Calculated properties

crystal  space group  case  functional  Ir Mössbauer shift δ (w.r.t. Ir metal) [mm/s]
Ni2IrZn3  P-3m1  193Ir Mössbauer spectrum  r²SCAN  -0.67
tetragonal CaIrGeSi2  #107  193Ir Mössbauer parameters  r²SCAN  0.80
tetragonal LaZrIr2Al  #119  193Ir Mössbauer parameters  r²SCAN  2.05
orthorhombic Ca2Rh4IrB4  #69  193Ir Mössbauer parameters  r²SCAN  0.65